First-principles data

| Crystal | Symmetry | Theory | Remark | Result |
|---|---|---|---|---|
| Co₂Al₃ intermetallic | No. 139 | r²SCAN | - | K0 161 GPa |
| Zr₂Pd₃Zn₂ intermetallic | No. 12 | r²SCAN | - | hyperbolic bandwidth 0.00 eV; interband ε2 averaged over 800–2500 nm 44 |
| MgHfAg₄ intermetallic | No. 65 | HSE06 | without LO-TO splitting | maximum zone-center phonon frequency (no LO-TO splitting) 227 cm⁻¹ |
| magnesium cadmium zinc telluride MgCd₄Zn₃Te₈ | No. 156 | r²SCAN | - | ΔHf -0.60 eV per atom |